## Y2Cu2O5 (C2/m)
r2SCAN results
mean Y on-site force constant: 189 N/m
mean Cu on-site force constant: 251 N/m
mean O on-site force constant: 171 N/m